Computed values

Crystal, Symmetry, Method, Remark, Result
C₁₁Sc₉Ta₂Ti₂, "P1̄, triclinic", r²SCAN, the magnetic order is undecided, magnetic moment per atom 0.0 μB per atom
elpasolite-type F₆FeK₂Li, "Fm3̄m, cubic", r2SCAN+U, -, computed Eg^dir 3.78 eV
InPtSb, "F4̄3m, cubic", r²SCAN, -, absorption cross section per unit volume of a small sphere in water from 400 to 700 nm 11 μm²/μm³; absorption cross section per unit volume of a small sphere in water from 700 to 1350 nm 7.5 μm²/μm³
CNOZr₆, "P4₂nm, tetragonal", r²SCAN, -, "ε″ (interband, 0.5 eV) 38; ε″ (interband, 0.75 eV) 31; ε″ (interband, 1 eV) 28; ε″ (interband, 1.25 eV) 22; ε″ (interband, 1.5 eV) 18; ε″ (interband, 2 eV) 13"